Calculated properties

Formula; Space group; System; Functional; Electronic specific heat coefficient Cel/T [mJ/(mol K²)]
NiSc2As; Amm2; -2% biaxial strain in the (001) plane; PBEsol+DMFT; 5.424
AuPt4; -; (101) slab, about 10 Å thick ({531} on the underlying cubic axes), with Ni for the outermost Pt; PBEsol+DMFT; 20.690
AgCoBa2C; P4/mmm; at 3 GPa; PBEsol+DMFT; 15.275
Ga5FeOs4; P4/mmm; -; PBEsol+DMFT; 28.74
SnVTa2Se8; P3m1; -; PBEsol+DMFT; 25.27
AlFe2B2; P4/mbm; (100) surface plane, 8.3 Å film; PBEsol+DMFT; 29.515
Sn8Ni; P-62m; -; PBEsol+DMFT; 9.027
BaSrCo4P8; P4/mmm; +3% biaxial strain in the (001) plane; PBEsol+DMFT; 27.69